Computed values

When MgCd₂O₃ (space group Cmc2₁) is calculated with r2SCAN + SOC (remark: The undoped crystal's own electrons and holes change the coefficient by 10 μV/K or more up to 10¹⁸ per cm³ at 900 K, and the second set's often at heavier doping and lower temperature too. Those values hang on the gap, and on giving electrons and holes the same relaxation time. r2SCAN usually makes a gap too narrow. HSE06 gives these bands a gap of 2.27 eV), the undoped electrical conductivity over relaxation time along the a axis at 900 K is 0.0046 ×10¹⁸ per Ω m s, the b-axis electrical conductivity per relaxation time σ/τ of the undoped material at 900 K is 0.0046 ×10¹⁸ per Ω m s and the relaxation-time-normalized electrical conductivity of the undoped crystal parallel to the c axis at 900 K is 0.0043 ×10¹⁸ per Ω m s. When cubic Pt(100) on rhombohedral CuCrO₂(1-102) is calculated with r2SCAN+rVV10, the minimum distance across the interface d_min is 2.13 Å and the potential step due to the interface dipole is 1.30 eV. We ran HSE06 on an aluminum atom occupying a zinc lattice site in ZnRhF₅ (space group C2/c) (remark: further charges may be stable) and found that its (+/0) defect level above the top of the valence band is 2.43 eV and its (+/0) defect level below the bottom of the conduction band is 0.80 eV. We ran r2SCAN + SOC on hole carriers in AgMgAlF₆ (space group P-31c) (remark: The holes are so heavy that they may hop rather than move in bands, which the calculation assumes) and found that its thermoelectric power (TEP) at 300 K with doping of 1e+18 per cubic centimetre is 820 uV/K, its thermoelectric power (TEP) at 300 K with doping of 1e+19 per cubic centimetre is 622 uV/K, its thermoelectric power (TEP) at 300 K with doping of 1e+20 per cubic centimetre is 423 uV/K and its thermoelectric power (TEP) at 300 K with doping of 1e+21 per cubic centimetre is 223 uV/K.